Calculated properties

crystal  space group  theory  V/N [A^3/atom]
YPdRhGe2  I-4m2  PET-OMat-S (machine-learned potential)  18.1